DFT results

Q: What does HSE06 give for Mo₂GeSn in R3̄m?
A: The unit cell volume (hexagonal axes, 24 atoms) is 521.5 Å³ and the volume per atom is 21.73 Å³.

Task: estimate the HSE06 result for FeSi2 in Cmce.
Answer: unit cell volume (Z = 16) 578.1 Å³

Q: What does PBE+D3 give for La₂AlGaO₆ in R3̄?
A: The volume of the conventional unit cell (hexagonal axes, 30 atoms) is 346.5 Å³ and the volume per atom is 11.55 Å³.

Q: What does PBEsol give for Li2TaAsO6 in R-3?
A: The unit cell volume (hexagonal axes) is 286.4 Å³ and the number of formula units Z is 3.

Task: estimate the r²SCAN result for NaPuO(PO₄) in C2/c.
Answer: unit cell volume 462.7 Å³ and number of formula units Z 4

Task: estimate the PBEsol result for Ge3SiO8 in P2/m.
Answer: volume of the unit cell 108.3 Å³ and number of formula units Z 1

Q: What does PBE give for TiMn₂Pt in F4̄3m?
A: The unit cell volume (16 atoms) is 222.6 Å³.

Task: estimate the r²SCAN result for Ge₃Si₂C in P3m1.
Answer: cell volume 108.1 Å³ and number of atoms in the cell 6

Q: What does LDA give for Sn₆SSeTe₄ in P3m1?
A: The volume of the unit cell is 340.3 Å³ and the number of atoms in the cell is 12.

Task: estimate the PET-OMAD-S (machine-learned potential) result for Hf5VC6 in C2/m.
Answer: cell volume V 279.6 Å³ and number of atoms in the cell 24

Task: estimate the PBEsol result for Pb₆MgSe₇ in R3̄m.
Answer: cell volume (hexagonal axes) 1144 Å³ and number of formula units Z 3

Q: What does OFR2 give for RbKCaH₄ in I4mm?
A: The unit-cell volume is 275.3 Å³ and the number of atoms in the cell is 14.